Q: What does r2SCAN+U give for Fe1 O6 Sb1 Sn1 (space group P4₂nm, tetragonal)?
A: The formation energy is -1.79 eV per atom.

Task: estimate the r2SCAN+rVV10 result for Ba1 Ca1 Mg1 P2 (space group Cmc2₁, orthorhombic).
Answer: formation energy -1.28 eV per atom

Q: What does r2SCAN meta-GGA give for Cu2 Ni15 Sc2 (space group R-3m, rhombohedral)?
A: The formation energy is -0.14 eV per atom.

Q: What does r2SCAN meta-GGA give for Ga1 Ni2 V1 (space group Fm-3m, cubic)?
A: The formation energy is -0.30 eV per atom.

When PbCrO4 (P21/c) is measured, the formation enthalpy is -915 kJ/mol (monoclinic).
Task: estimate the vdW-DF2 result for crocoite (PbCrO₄).
Answer: formation energy -2.00 eV per atom

Task: estimate the RPA@r2SCAN result for Mo1 Ni1 Ru2 (space group P4/mmm, tetragonal).
Answer: formation energy 0.01 eV per atom

Task: estimate the PET-OMAD-S (machine-learned potential) result for Si2SeS3 (space group C2).
Answer: formation energy -0.59 eV per atom

Q: What does SCAN give for Ag1 Cl6 Ir1 Tl2 (space group P-3m1, trigonal) (remark: doubtful: it includes the strain energy of another functional's geometry)?
A: The formation energy is -0.85 eV per atom.

Task: estimate the r2SCAN+rVV10 result for Ba4 Hf3 S10 (space group I4/mmm, tetragonal).
Answer: formation energy -2.19 eV per atom

When CeO2 (Fm-3m) is measured, the formation enthalpy is -1088.7 kJ/mol, or -3.7612 eV/atom (cerianite, 298.15 K).
Q: What does RPA@r2SCAN give for fluorite CeO₂?
A: The formation energy is -3.70 eV per atom.

Task: estimate the r2SCAN meta-GGA result for Co1 Fe1 (space group Cm, monoclinic).
Answer: formation energy -0.15 eV per atom

Q: What does MACE-MPA-0 (machine-learned potential) give for NaBa2O6Br (space group Fm-3m)?
A: The formation energy is -1.49 eV per atom.